Computed values

| Crystal | Symmetry | System | Theory | Remark | Result |
|---|---|---|---|---|---|
| Li5Tl2 | R-3m | - | PBEsol with spin–orbit coupling | - | superconducting gap 0.14 meV; London penetration depth 47 nm; coherence length 700 nm; Sommerfeld coefficient with phonon enhancement 8.6 mJ/(K² mol of formula units); states of both spins at Fermi level 0.33 per eV per atom; plasma energy 5.2 eV |
| Hf3NiPd2GaAl2 | Amm2, no. 38 | - | DFT-r2SCAN | - | elastic constant (C11) 206 GPa; elastic constant (C12) 128 GPa; elastic constant (C13) 127 GPa; elastic constant (C22) 254 GPa; elastic constant (C23) 94.5 GPa; elastic constant (C33) 255 GPa |
| Co2Al3 | I4/mmm, no. 139 | - | vdW-DF-C09 | - | net moment 0.1 μB/atom |
| Mg3ZnO4 | R-3m, no. 166 | hole-type charge carriers | r²SCAN with spin–orbit coupling | - | Seebeck coefficient at 300 K (doping 1e+18 per cm³) 700 μV/K; Seebeck coefficient at 300 K (doping 1e+19 per cm³) 502 μV/K; Seebeck coefficient at 300 K (doping 1e+20 per cm³) 305 μV/K; Seebeck coefficient at 300 K (doping 1e+21 per cm³) 118 μV/K |
| YbAgSb | Pnma | - | DFT-r2SCAN | - | electrons per atom (filled shells, Yb 5d) 1.8; electrons per atom (filled shells, Yb 4f) 13.8; band centre from the Fermi level (filled shells, Yb 4f) -0.24 eV; electrons per atom (filled shells, Ag 4d) 9.8; band centre from the Fermi level (filled shells, Ag 4d) -5.63 eV; electrons per atom (filled shells, Sb 5s) 1.4 |
| BiNb/ZrO2 gate stack | - | - | DFT-r2SCAN | a learned potential made the glass | work function of the parted electrode 4.16 eV; unrelaxed work of separation 0.244 J/m² |
| LiZnPO4 | Pna21 | at 300 K | DFT-r2SCAN | - | lattice thermal conductivity 7.3 W/(m K); isotopically pure lattice thermal conductivity 7.4 W/(m K); lattice thermal conductivity in 100 nm grains 3.9 W/(m K); lattice thermal diffusivity 3.1 mm²/s; isochoric heat capacity 2.34 MJ/(m³ K); heat capacity weighted anharmonic linewidth percent of frequency 1.8 |
| K2Li2PuO4 | C2/m, no. 12 | - | DFT-r2SCAN | - | nearest neighbours (Li–O) 1.94 Å; nearest neighbours (Pu–O) 2.21 Å; nearest neighbours (K–O) 2.82 Å |
| B3 magnesium sulfide | - | XPS S 2p3/2 signal | DFT-HSE06 | - | binding energy from the valence band top 159.30 eV |
| YCo2RuC | P4/mmm | - | DFT-r2SCAN | - | resistivity times mean free path along worst axis 25.6 ×10⁻¹⁶ Ω m² |
| Rb2AgHg2Cl8 | C2/m, no. 12 | - | r²SCAN+rVV10 | - | rms displacement at 298 K (Rb, a) 0.149 Å; rms displacement at 298 K (Rb, b) 0.173 Å; rms displacement at 298 K (Rb, c) 0.160 Å; rms displacement at 298 K (Ag, a) 0.151 Å; rms displacement at 298 K (Ag, b) 0.130 Å; rms displacement at 298 K (Ag, c) 0.153 Å |
| TiSi2O6 | C2/c, no. 15 | at a temperature of 300 K | DFT-r2SCAN | - | lattice thermal conductivity (a) 8.7 W/(m K); lattice thermal conductivity (b) 8.8 W/(m K); lattice thermal conductivity (c) 14 W/(m K) |
| Zr3IrCu2 | Cmmm | - | DFT-r2SCAN | - | wavelength (dip in reflectance) 410 nm; reflectance (dip in reflectance) 37 % |
| C30H30Gd2N2O16 | P-1, no. 2 | - | r²SCAN+rVV10 | - | site moments (Gd) 6.89 μB |
| CsDySnBr6 | P312, no. 149 | - | r²SCAN+rVV10 | - | volume 41 Å³/atom |
| IrZnIn2 | P63/mmc, no. 194 | neutral point defect Ne_i, 32-atom cell, chemical potentials of the pure elements | DFT-PBEsol | - | defect formation energy 2.4 eV |